First-principles data

Calculations on the (102) surface of tetragonal Sr5Bi2O2 (space group P4/mmm, no. 123) (outermost layer half a plane of Sr, subsurface Sr and Sr, from the bulk band edges) with HSE06 yield a surface electron affinity of 1.03 eV. With r²SCAN with HSE06 band edges, we obtain for Si(Al) in huntite-type holmium aluminum borate an emission width at 300 K (hole capture at charge 0) of 1.12 eV. With r²SCAN, we obtain for FeRhPt (space group Cmcm) a magnetisation of 1.18 T and a spin polarisation at Fermi level of -23 %. With r²SCAN+rVV10, we obtain for triclinic RbCuScBr6 (space group P1, no. 1) an electron density of states mass of 13 m_e, an effective density of conduction states at 300 K of 1.2e+21 per cm³, a distance to the next conduction band of its spin of 2.28 eV, a hole mass of 7.4 m_e, a hole density of states mass of 6.6 m_e and an effective density of valence states at 300 K of 4.2e+20 per cm³. With r²SCAN, we obtain for orthorhombic Y3Pd2Ge3 (space group Cmcm, no. 63) an electrons per atom (filled shells, Ge 4p) of 3.1 and a band centre from the Fermi level (filled shells, Ge 4p) of -2.78 eV. With r²SCAN, we obtain for RbHf8N9 (space group P-3m1) a share of the equilibrium shape on its main form of face of 81 % and an elongation of the equilibrium shape of 1. With r²SCAN+U, we obtain for rhombohedral Ra2ScWO6 (space group R-3m, no. 166) a net moment of 0.00 μB per atom. Calculations on rhombohedral Mg4AgAu2 (space group R-3m, no. 166) with r²SCAN yield a computed band gap with spin-orbit coupling of 0.00 eV. With r²SCAN, we obtain for orthorhombic Sc2Ga3Al3 (space group Pmmm, no. 47) an electrons per atom (filled shells, Al 3p) of 2.1 and a band centre from the Fermi level (filled shells, Al 3p) of -3.98 eV. With r²SCAN+rVV10, we obtain for monoclinic PbInS2Cl (space group P2_1/m, no. 11) a field gradient Vzz (Cl) of 13.0 ×10²¹ V/m², a field gradient's asymmetry (Cl) of 0.15, a quadrupole coupling size (Cl) of 25.7 MHz and a highest NQR line (Cl) of 12.9 MHz. Calculations on monoclinic LuWO4 (space group P2/c, no. 13) with r²SCAN+U yield a Curie Weiss temperature of -13 K. With r²SCAN+rVV10, we obtain for KCaBiBr6 (space group P-31c) a band centre from the valence band top (filled shells, Br 4p) of -1.19 eV. Calculations on triclinic C4H16B2N2 (space group P-1, no. 2) with r²SCAN + spin-orbit coupling yield a valence spin splitting of 0.00 meV, a valence spin splitting coefficient α of 0.00 eV Å, a conduction spin splitting of 0.00 meV and a conduction spin splitting coefficient α of 0.00 eV Å. Calculations on orthorhombic CuGaS2 (copper gallium sulfide) (space group Pmn2_1, no. 31) with r²SCAN + spin-orbit coupling (remark: The undoped crystal's own electrons and holes change the coefficient by 10 μV/K or more up to 10¹⁹ per cm³ at 300 K, up to 10²⁰ at 600 K and up to 10²⁰ at 900 K, and the second set's often at heavier doping and lower temperature too. Those values, of which some even have their sign reversed, hang on the gap, and on giving electrons and holes the same relaxation time. r2SCAN can close a real gap. HSE06 gives these bands a gap of 0.73 eV) yield a undoped conductivity over relaxation time (300 K) of 0.76 ×10¹⁸ per Ω m s, a undoped conductivity over relaxation time (600 K) of 2.1 ×10¹⁸ per Ω m s and a undoped conductivity over relaxation time (900 K) of 3.7 ×10¹⁸ per Ω m s. Calculations on Al(Ge) in orthorhombic BaGe2O5 (barium digermanate) (space group Cmce, no. 64) (site 8f at 0 0.17 0.82, in the growth that favours it most) with r²SCAN with HSE06 band edges (remark: further charges may be stable) yield a formation energy with Fermi level at valence band top (charge 0) of 1.10 eV and a formation energy with Fermi level at valence band top (charge -1) of 2.62 eV. Calculations on orthorhombic CuCdPu2O8 (space group Cmmm, no. 65) with r²SCAN shifted to the HSE06 gap yield a refractive index at long wavelengths of 2.57, an electronic permittivity of 6.60, a refractive index at 589 nm of 3.00, a birefringence at long wavelengths of 0.669, a birefringence at 589 nm of 1.263 and an onset of direct absorption at 1 per μm of 2.29 eV. With r²SCAN, we obtain for orthorhombic Ag3PSe4 (space group Pmn2_1, no. 31) a longest distance from Se to its first shell of neighbours of 2.239 Å. With revTPSS, we obtain for cubic Ti4Rh4AsP3 (space group P-43m, no. 215) an onset of strong absorption (10 per μm) of 2.047 eV, a reflectance at 589 nm of 54.81 %, a refractive index at 589 nm of 6.612, an extinction coefficient at 589 nm of 0.764, a refractive index at 193 nm of 1.764 and an extinction coefficient at 193 nm of 2.460. With PBEsol, we obtain for orthorhombic Sc3In2N5 (space group Immm, no. 71) (+1.5% biaxial strain in the (100) plane) an energy relative to the unstrained cell of 6.827 meV/atom and a mean in-plane stress, positive in tension of 6.091 GPa. Calculations on C4H12AgNS5 (space group Cc) with r²SCAN+rVV10 yield a bulk over shear modulus of 2.70, a longitudinal sound speed of 3.03 km/s, a transverse sound speed of 1.51 km/s, a mean sound speed of 1.70 km/s, a Debye temperature of 219 K and a minimum lattice thermal conductivity of 0.64 W/(m K). Calculations on rhombohedral Pb2YUS6 (space group R3, no. 146) with r²SCAN+rVV10 yield a field gradient Vzz (Y) of 1.72 ×10²¹ V/m² and a field gradient's asymmetry (Y) of 0.00. When TmH3 (hexagonal, P-3c1) is measured, the density is 7.84 g/cm³. Calculations on hexagonal thulium trihydride (space group P-3c1, no. 165) with r²SCAN yield a shear modulus of 64.1 GPa, a Young's modulus of 155 GPa, a Poisson ratio of 0.21, a density of 8.05 g/cm³, a hydrostatic bulk modulus of 89.3 GPa and a universal anisotropy index of 0.46. Calculations on the (11-20) surface of hexagonal Fe6Ge2Si (space group P-62m, no. 189) (outermost layer 2 Fe, subsurface Ge2Si and, on the other side, outermost layer Fe, subsurface 2 Fe) with r²SCAN yield a mean surface energy of 1.80 J/m² and a mean tensile surface stress averaged over directions of 0.2 N/m. With r²SCAN+rVV10, we obtain for MgAsS3 (space group C2/m) an electron mass within layers of 0.46 m_e, an electron density of states mass of 1.9 m_e, an effective density of conduction states at 300 K of 6.6e+19 per cm³, a distance to the next conduction band of 0.10 eV, a hole mass of 1.7 m_e and a hole mass within layers of 1.4 m_e.